Computed values

δ-titanium hydride, -1% biaxial strain in the (001) plane | r2SCAN | calculated density 3.849 g/cm³ | avg. NN distance rNN 1.912 angstrom | shortest H–neighbor distance in the first coordination shell 1.912 angstrom | longest center-to-vertex distance in the H coordination polyhedron 1.912 angstrom | lattice strain Δd/d0 of the (001) planes 2.770 %; vs lab value: unstrained TiH2 (fcc, Fm-3m): density 3.75 g/cm³
TiAlN2 (I-42d) | PBEsol (remark: without LO-TO splitting) | ω_max(Γ) 644 cm⁻¹
triclinic CrAsS8 (P1, #1) | PBE | total magnetic moment per atom 0.00 Bohr magnetons per atom
rhombohedral PtCoS2Br2 (R-3m, #166) | r²SCAN+rVV10 | total magnetic moment per atom 0.00 Bohr magnetons per atom